First-principles data

tetragonal GaAl₂As₂Sb in I4̄m2; PBEsol; volume of the conventional unit cell (Z = 2) 298.9 Å³; volume per atom 24.91 Å³
orthorhombic Sc₃Ni₄Ge₄ in Immm; r²SCAN; cell volume 328.2 Å³; number of atoms in the cell 22; volume per atom 14.92 Å³
tetragonal Cs₄Sr₄AsPBi₂ in I4mm; r2SCAN+SOC; conventional cell volume 1086 Å³; number of atoms in the cell 24
cubic WO₂ in Fm3̄m; PBEsol; volume of the conventional unit cell 117.3 Å³; number of formula units Z 4; volume per atom 9.772 Å³
hexagonal Co₉Ni₂Ir in P6̄2m; SOGGA11; cell volume V 141.1 Å³; number of formula units Z 1
TcN in P63/mmc; PBE; unit cell volume (4 atoms) 38.67 Å³
IrCu5 in R32; OFR2; volume of the unit cell (hexagonal axes) 215.7 Å³; number of atoms in the cell 18
orthorhombic Ca₂Ag₂Al in Immm; HISS; unit cell volume 247.4 Å³; number of formula units Z 2
triclinic CuC₂NH₂I in P1̄; PBEsol+D3; unit cell volume (Z = 2) 196.8 Å³
monoclinic Hg₃Mn₂S₃ in Cm; r2SCAN+rVV10; volume of the unit cell 330.9 Å³; number of formula units Z 2; volume per atom 20.68 Å³
tetragonal LiMgSCl in P4/mmm; r²SCAN; unit-cell volume 69.00 Å³; number of atoms in the cell 4
triclinic C₄N₅Se₃ in P1̄; r2SCAN+D3(BJ); conventional cell volume (24 atoms) 350.2 Å³; volume per atom 14.59 Å³